Computed values

We ran hybrid DFT (HSE06) on Pt<sub>2</sub>PdFe in #123 (uniaxial [110] strain of +0.75%) and found that its softest optical mode frequency at q = 0 (negative if unstable) is 113.0 1/cm.
When Pt<sub>5</sub>IrSc<sub>6</sub> in #65 is calculated with DFT (r2SCAN), the average Bader volume per Sc atom is 10.0 Å³, the average Bader volume per Ir atom is 25.2 Å³ and the average Bader volume per Pt atom is 25.1 Å³.